formula & space group & method & result & experimental value \\
\hline
Na$_{2}$CaSbH & P4/mmm, no. 123 & a calculation of effective masses (r2SCAN on HSE06's structure, without spin-orbit coupling) & hole mass in the lightest direction 0.35 mₑ; hole mass in the heaviest direction 0.61 mₑ; holes' distance to the next band at their edge 2.24 eV; electrons' least distance to the next band, among the states near their edge 0.00 eV; holes' least distance to the next band, among the states near their edge 0.00 eV & - \\
chalcopyrite ZnSnAs$_{2}$ & I$\bar{4}$2d, no. 122 & a calculation of effective masses (r2SCAN on HSE06's structure, without spin-orbit coupling) & hole mass in the lightest direction 0.38 mₑ; hole mass in the heaviest direction 0.38 mₑ; holes' distance to the next band at their edge 0.02 eV; electrons' least distance to the next band, among the states near their edge 1.14 eV; holes' least distance to the next band, among the states near their edge 0.00 eV; distance from the electrons' edge to the other spin's 0.00 eV & hole mass 0.5 m_e (preliminary) \\